Simulation summary

r2SCAN run on Mg14CdZnO16 [P4/mmm] finished: ratio of bulk modulus to shear modulus = 1.39, longitudinal sound velocity v_L = 8.82 km s⁻¹, S-wave velocity V_S = 5.34 km s⁻¹, average sound speed v_avg = 5.91 km s⁻¹, Debye temperature θ_D = 827 K, minimum lattice thermal conductivity = 2.4 W/(m K)